DFT results

pyrite FeS2 (Pa-3) | r2SCAN | hull distance 11 meV/atom | cohesive energy of the solid 4.03 eV atom⁻¹ | crystal density 5.05 g/cm3 [expt.: cohesive energy = 1152.1 kJ/mol (298 K), density = 4.9 g/cm³ (pyrite, mean specific gravity of gem material)]
TbMn₂O₅ (Pbam, no. 55) | r2SCAN+U (remark: 4f levels left out) | hull distance 0.0 meV/atom | crystal density 6.57 g/cm3 | total mag. moment w/o 4f contribution 0.00 μB per formula unit [expt.: density = 6.52 g/cm³ (X-ray)]